Within r²SCAN+rVV10, AgI (P63mc) is found to have a rms displacement along one axis at 0 K (Ag) of 0.056 Å and a rms displacement along one axis at 0 K (I) of 0.048 Å. Ca₃HfSnO₇ (I4mm) was studied in G0W0+BSE, where its refractive index at 589 nm with excitons equals 1.945. otavite (cadmium carbonate) was studied in RPBE, where its isotropic shear modulus equals 28.0 GPa, its isotropic Young's modulus equals 74.7 GPa, its isotropic Poisson's ratio equals 0.336, its elastic constant C11 equals 139 GPa, its elastic constant C12 equals 70.6 GPa and its elastic constant C13 equals 52.3 GPa. NiPt₆Al₂ (Fmmm) was studied in r²SCAN, where its formation energy equals -0.66 eV/atom. LiCl(100) [Fm-3m]/BaSe(100) [Fm-3m] was studied in r²SCAN+rVV10, where its work of separation equals 0.337 J/m², its shortest distance across equals 2.60 Å and its interface dipole equals 0.805 eV. Within Boltzmann equation in r²SCAN, with Hg's mass set to 65.4, ordered Mg₀.₄Hg₀.₂Zn₀.₄Se (C2) (temperature: 300, mass of: Hg, mass: 65.4) is found to have a share of the lattice thermal conductivity that is tunnelling between modes at 300 K by the Boltzmann equation in r2SCAN, with one element's mass changed of 2.54 %, a share of the heat-carrying phonons' scattering that is by four-phonon collisions at 300 K by the Boltzmann equation in r2SCAN, with one element's mass changed of 20.8 %, a free path beyond which half of the heat is carried at 300 K by the Boltzmann equation in r2SCAN, with one element's mass changed of 117.4 nm, a lattice thermal conductivity along a at 300 K by the Boltzmann equation in r2SCAN, with one element's mass changed of 4.43 W/(m K), a lattice thermal conductivity along b at 300 K by the Boltzmann equation in r2SCAN, with one element's mass changed of 4.59 W/(m K) and a lattice thermal conductivity along c at 300 K by the Boltzmann equation in r2SCAN, with one element's mass changed of 4.33 W/(m K). Within r²SCAN, YbCo5P3 (Pnma) is found to have a magnetisation of 0.29 T and a spin polarisation at Fermi level of -45 %. Negative charge carriers (e⁻) in Nb₃Ru₅B₂ (P4/mbm) was studied in r²SCAN + spin-orbit coupling (remark: The undoped crystal's own electrons and holes change the coefficient by 10 μV/K or more up to 10²¹ per cm³ at 300 K, up to 10²¹ at 600 K and up to 10²¹ at 900 K, and the second set's often at heavier doping and lower temperature too. Those values, of which some even have their sign reversed, hang on the overlap, and on giving electrons and holes the same relaxation time. r2SCAN can close a real gap), where its Seebeck coefficient at 300 K (doping 1e+18 per cm³) equals 7 μV/K, its Seebeck coefficient at 300 K (doping 1e+19 per cm³) equals 7 μV/K, its Seebeck coefficient at 300 K (doping 1e+20 per cm³) equals 7 μV/K and its Seebeck coefficient at 300 K (doping 1e+21 per cm³) equals 3 μV/K. Within r²SCAN, NbFeSi (Pnma) is found to have a magnetic moment of 0.00 μB/atom. Within r²SCAN, Mg₂Zr₂Zn (I4/mmm) is found to have a field gradient Vzz (Mg) of 0.15 ×10²¹ V/m², a field gradient's asymmetry (Mg) of 0.00, a quadrupole coupling size (Mg) of 0.719 MHz, a highest NQR line (Mg) of 0.216 MHz, a field gradient Vzz (Zr) of 2.26 ×10²¹ V/m² and a field gradient's asymmetry (Zr) of 0.00. Cu₂ZnSiS₂Se₂ (Fmm2) was studied in HSE06, where its volume equals 19.8 Å³/atom. C₂₈H₂₂Br₄O₄ (P-1) was studied in r²SCAN+rVV10 shifted to the HSE06 gap, where its refractive index at long wavelengths equals 2.33, its electronic permittivity equals 5.42, its birefringence at long wavelengths equals 1.045, its birefringence at 589 nm equals 0.973, its onset of direct absorption at 1 per μm equals 1.36 eV and its calculated onset above band gap equals 0.03 eV. K₃Ba₂UO₆ (C2/m) was studied in r²SCAN+U, where its formation energy equals -2.72 eV/atom. Within PET-OMAD-S (machine-learned potential), stannite Cu2ZnSiTe4 (I-42m) is found to have a lowest optical phonon at the zone centre (negative if imaginary) of 51.45 cm⁻¹. Valence-band holes in emplectite (BiCuS₂) was studied in r²SCAN + spin-orbit coupling (remark: The undoped crystal's own electrons and holes change the coefficient by 10 μV/K or more up to 10¹⁹ per cm³ at 600 K and up to 10²⁰ at 900 K, and the second set's often at heavier doping and lower temperature too. Those values, of which some even have their sign reversed, hang on the gap, and on giving electrons and holes the same relaxation time. r2SCAN usually makes a gap too narrow), where its highest power factor over relaxation time (300 K) equals 10 ×10¹⁰ W/(m K² s), its highest power factor over relaxation time (600 K) equals 31 ×10¹⁰ W/(m K² s) and its highest power factor over relaxation time (900 K) equals 48 ×10¹⁰ W/(m K² s). Experimentally, SiC (P63mc) has a shear modulus of 183 GPa (α (mainly 6H), ceramic, pressureless sintered with B, residual graphite, density 3.163 g/cm3, ultrasonic wave speeds) and a Young's modulus of 450 GPa (6H, approximate value). 6H-SiC (P63mc) was studied in r²SCAN, where its shear modulus equals 202.7 GPa and its Young's modulus equals 469 GPa. PtPbF₆ (R-3) was studied in HSE06, where its electron effective mass equals 0.92 m_e. La₃Ir₃Si₂ (Pnma) was studied in r²SCAN, where its bulk modulus equals 88 GPa. Within r²SCAN+rVV10, Sr₃Ga₂As₄ (C2/c) is found to have a rms displacement along one axis at 0 K (Sr) of 0.046 Å, a rms displacement along one axis at 0 K (Ga) of 0.044 Å and a rms displacement along one axis at 0 K (As) of 0.043 Å. Sb on the Te site in KNaTe (Pnma) was studied in r²SCAN+rVV10, against HSE06's band edges, where its defect's deepest level, from the nearer band edge equals 1.43 eV, its defect's donor level, below the conduction-band bottom equals 2.49 eV and its dopant acceptor level above the valence-band top equals 1.47 eV. Ru on the Ti site in glassy Ti₃₃.₃₃O₆₆.₆₇ (average over sites) was studied in HSE06 (remark: this method failed its lab check; a learned potential made the glass), where its effective correlation energy U (charge +1) equals 0.79 eV, its effective correlation energy U (charge 0) equals 0.70 eV and its effective correlation energy U (charge -1) equals 0.65 eV. Pm-3m MgAg(110) on Fm-3m SrS(100) was studied in r²SCAN+rVV10 with HSE06 band edges (remark: this method failed a lab check: a barrier's change between two metals on one substrate), where its electron barrier equals 0.929 eV and its hole barrier equals 2.49 eV. Within r²SCAN+rVV10, ZrHSeBr (R3m) is found to have an electron effective mass of 0.98 m_e. BaYFe₂O₅ (P4/mmm) was studied in r²SCAN+U, where its energy above hull equals 36 meV/atom and its density equals 6.02 g/cm³.